Computed values

With r2SCAN+rVV10, we obtain for a neutral Ba vacancy in BaHI (P4/nmm, #129) (at the Ba-rich extreme) a formation energy of 4.1 eV.
With r2SCAN with HSE06 band edges, we obtain for interstitial H in Nd(IO3)3 (P21/c) (remark: further charges may be stable) a zero phonon line (hole capture at charge -1) of 3.25 eV, a relaxation energy (hole capture at charge -1) of 1.13 eV, a mean phonon energy (hole capture at charge -1) of 49 meV, a classical barrier to nonradiative capture (hole capture at charge -1) of 1.00 eV, an emission peak if radiative (hole capture at charge -1) of 2.12 eV and an emission width at 300 K (hole capture at charge -1) of 0.64 eV.
With r2SCAN+rVV10, we obtain for BaGa$_{2}$Te$_{4}$ (Cccm, #66) (absolute temperature 300 K) a cubic forces at classical thermal displacements percent of harmonic of 20, a four phonon percent of heat carrying phonons scattering of 8 and a tunnelling percent of conductivity of 4.
With r2SCAN, we obtain for LaNpO$_{2}$S (P3m1, #156) a hole mass (in the ab plane) of 12 m_e and a hole mass (along c) of 30 m_e.
With r2SCAN, we obtain for Mn$_{6}$Co$_{5}$Pt (Immm, #71) a states at the Fermi level per eV per atom of its element (Mn 3d) of 0.62, a states at the Fermi level per eV per atom of its element (Co 3d) of 0.74 and a states at the Fermi level per eV per atom of its element (Pt 5d) of 0.35.
With r2SCAN, we obtain for La$_{6}$RhIr$_{2}$Pd (R3, #146) a formation energy of -0.7 eV per atom.
With r2SCAN, we obtain for Ni$_{4}$Pt$_{5}$Zn (P4/mmm, #123) an elastic constant (C11) of 366 GPa, an elastic constant (C12) of 127 GPa, an elastic constant (C13) of 183 GPa, an elastic constant (C33) of 280 GPa, an elastic constant (C44) of 116 GPa and an elastic constant (C66) of 75.5 GPa.
Calculations on VMo5Si2 (P-4m2) with r2SCAN yield a unscreened plasma energy of free electrons of 5.10 eV, a least unscreened plasma energy over polarisations of 4.97 eV, a lowest plasmon of 21.96 eV, a sunlight absorbed by an opaque piece of 38 %, a daylight through a 10 nm film of 12 % and a width of hyperbolic range of 0.00 eV.
With r2SCAN, we obtain for Zr$_{3}$N$_{4}$ (R-3m, #166) (+0.8% biaxial strain parallel to (0001)) a lowest optical phonon at the zone centre (negative if imaginary) of 73.12 cm⁻¹.
With r2SCAN+rVV10, we obtain for Cs$_{2}$HgGeTe$_{4}$ (Fddd, #70) a bulk modulus of 13 GPa.
With r2SCAN+SOC, we obtain for RbSnVCl$_{6}$ (P312, #149) an orbital moments (spins along c, V) of -0.022 μB and an orbital moments (spins along [1 −1 0], V) of -0.040 μB.
Calculations on Ta3MoS8 (Cm) with r2SCAN+rVV10 yield a volume of 19 Å³ per atom.
With r2SCAN, we obtain for Ba$_{2}$Sc$_{2}$O$_{5}$ (Ima2, #46) a density of 5.03 g/cm³, an energy above competing phases of 33 meV/atom and a cohesive energy of 6.33 eV/atom.
Calculations on La$_{2}$ScInO$_{6}$ (P2$_{1}$/c, #14) with r2SCAN (remark: doubtful) yield a hole mass (harmonic mean over directions) of 1.350 m_e.
Calculations on La$_{5}$B$_{2}$O$_{2}$N$_{4}$ (C2/m, #12) with PBEsol yield a bulk modulus of 140 GPa.
Calculations on CuRh2O4 (I41/amd) (double counting: fixed, kelvin: 600) with r2SCAN+DMFT at 600 K with no U on the anions and a fixed double counting, paramagnetic yield a paramagnet's gap by DMFT of 0.0 eV, a mass enhancement by DMFT of 1.17, an electronic heat capacity coefficient γ by DMFT, per formula unit of 17.6 mJ/(mol K²), a paramagnet's largest lasting local moment along one axis by DMFT of 0.16 μB and a largest instantaneous local moment along one axis by DMFT of 1.15 μB.
Calculations on Ag$_{2}$Cu$_{2}$O$_{3}$ (I4$_{1}$/amd, #141) with r2SCAN yield a largest spin moment within a sphere of 0.58 μB and a best other order less best altermagnet of -16 meV per magnetic atom.
Calculations on a-Al$_{2}$O$_{3}$-Ta$_{2}$O$_{5}$-ZrO$_{2}$-SiO$_{2}$ (molar ratio 32.5:30.1:29.3:8.1) with r2SCAN+rVV10 (remark: a learned potential made the glass) yield a density of 5.67 g/cm³.
Calculations on YTaS$_{4}$ (C2/c, #15) with r2SCAN+rVV10 yield an exfoliation energy of 17.1 meV/Å², an exfoliation energy of 55 meV/atom and a layer ionisation energy of 6.74 eV.
Calculations on W$_{3}$CoB$_{3}$ (Cmcm, #63) with r2SCAN yield an interband ε2 (0.5 eV) of 88, an interband ε2 (0.75 eV) of 58, an interband ε2 (1 eV) of 50, an interband ε2 (1.25 eV) of 38, an interband ε2 (1.5 eV) of 33 and an interband ε2 (2 eV) of 27.
Calculations on a Mg dopant on a La site in LaV$_{3}$O$_{9}$ (P2$_{1}$/m, #11) (optimal growth conditions for forming the defect) with r2SCAN with HSE06 band edges (remark: further charges may be stable) yield a formation energy with Fermi level in mid gap of 2.17 eV.
Calculations on AgCu$_{2}$Al$_{3}$In (Amm2, #38) with mBEEF yield a density of states within about 0.4 eV of the Fermi level of 0.352 states/eV per atom.
Calculations on Co3Ni4 (I4/mmm) with r2SCAN yield a shear modulus of 103 GPa, a Young's modulus of 269 GPa, a Poisson ratio of 0.30, a density of 9.22 g/cm³, a hydrostatic bulk modulus of 222 GPa and a universal anisotropy index of 1.4.
Calculations on Sr$_{2}$Ni$_{4}$Mg$_{3}$Zn$_{3}$ (P6/mmm, #191) with PET-OMat-S (machine-learned potential) yield a bulk modulus of 60 GPa.